Within r2SCAN meta-GGA, InAlBN3 in P3m1 is found to have a cell volume V (Z = 1) of 63.28 Å³.